First-principles data

Within DFT (r2SCAN), Ba2PdH4 (I4/mmm) is found to have a cell volume V (14 atoms) of 249.6 Å³.

Within EAM (force field), FePd3 (Pmmm) is found to have a cell volume V of 56.02 Å³ and a number of formula units Z of 1.

Tl4PbTe3 (I4/mcm) was studied in hybrid DFT (HSE06), where its cell volume V (Z = 4) equals 1068 Å³.

Within DFT (r2SCAN), RbZnUTe3 (Cmcm) is found to have a cell volume V (24 atoms) of 882.5 Å³.

Within Tersoff (force field), GaAs is found to have a cell volume V (Z = 4) of 180.6 Å³.

Within r2SCAN+D3(BJ), NbRe2S2Se4 (P3m1) is found to have a cell volume V of 186.1 Å³ and a number of atoms in the cell of 9.

Zr6CrSb2 (P-62m) was studied in DFT (r2SCAN), where its cell volume V equals 197.5 Å³ and its number of formula units Z equals 1.

LaRu2Sb2 (I4/mmm) was studied in revTPSS, where its cell volume V (10 atoms) equals 214.6 Å³.

Within rVV10, CF4 phase II is found to have a cell volume V (20 atoms) of 251.2 Å³.

Ba3Sn2 (R-3) was studied in DFT (r2SCAN), where its cell volume V (hexagonal axes, 45 atoms) equals 2043 Å³ and its volume per atom equals 45.39 Å³.

In4NP2As (R3m) was studied in PET-MAD-S 1.6 (machine-learned potential), where its cell volume V (hexagonal axes, Z = 3) equals 566.1 Å³ and its volume per atom equals 23.59 Å³.

Within DFT-PBEsol, Mn2Co2N (Cmmm) is found to have a cell volume V (Z = 2) of 99.77 Å³.

ZrTi3O8 (C222) was studied in DFT-PBE, where its cell volume V equals 298.8 Å³, its number of formula units Z equals 2 and its volume per atom equals 12.45 Å³.

Within r2SCAN+rVV10, CaAgSb (P21/m) is found to have a cell volume V (18 atoms) of 440.1 Å³ and a volume per atom of 24.45 Å³.

Y2Cu4P5 (I4/mmm) was studied in DFT (r2SCAN), where its cell volume V equals 352.0 Å³ and its number of atoms in the cell equals 22.

V3Rh2B4 (Immm) was studied in DFT (r2SCAN), where its cell volume V equals 175.5 Å³ and its number of atoms in the cell equals 18.

double perovskite Ba2ScNbO6 (Fm-3m) was studied in DFT (r2SCAN), where its cell volume V equals 559.1 Å³ and its number of formula units Z equals 4.

C3HClTe3 (P21/c) was studied in rVV10, where its cell volume V (Z = 4) equals 736.8 Å³.

Within PET-OMat-S+D3(BJ) (machine-learned potential), KZn4P3 (R-3m) is found to have a cell volume V (hexagonal axes, Z = 3) of 466.3 Å³ and a volume per atom of 19.43 Å³.

Within r2SCAN+U, Sr8Ni8O23 (P1) is found to have a cell volume V of 483.2 Å³ and a number of atoms in the cell of 39.

Mg3SeS2 (Immm) was studied in DFT (r2SCAN), where its cell volume V equals 221.6 Å³ and its number of atoms in the cell equals 12.

half-Heusler YPdBi (F-43m) was studied in DFT (r2SCAN), where its cell volume V (12 atoms) equals 298.9 Å³ and its volume per atom equals 24.91 Å³.

SiCCl3F3 (P21/c) was studied in hybrid DFT (HSE06), where its cell volume V (Z = 4) equals 990.4 Å³.

ScSbSe (P4/nmm) was studied in PET-OMat-S (machine-learned potential), where its cell volume V (6 atoms) equals 146.0 Å³.

Within DFT (r2SCAN), Sr2FeO3 (Immm) (remark: doubtful) is found to have a cell volume V of 179.5 Å³, a number of formula units Z of 2 and a volume per atom of 14.96 Å³.

AuAlS2 (P-3m1) was studied in DFT (r2SCAN), where its cell volume V equals 70.19 Å³, its number of formula units Z equals 1 and its volume per atom equals 17.55 Å³.

TaW2N3 (P-6m2) was studied in PET-MAD-S 1.6 (machine-learned potential), where its cell volume V (6 atoms) equals 62.06 Å³.

TaTiVCu (Ama2) was studied in DFT (r2SCAN), where its cell volume V (16 atoms) equals 238.0 Å³.

Within r2SCAN+rVV10, NaInGeSe4 (I-4) is found to have a cell volume V of 385.1 Å³ and a number of formula units Z of 2.

Au2Zr2MnF14 (C2/m) was studied in PBE+U, where its cell volume V (38 atoms) equals 605.7 Å³.

TlBiO3 (Pm-3m) was studied in DFT (LDA), where its cell volume V (Z = 1) equals 76.07 Å³.

Within DFT (LDA), IrAgNiAl9 (P4mm) is found to have a cell volume V of 173.5 Å³ and a number of formula units Z of 1.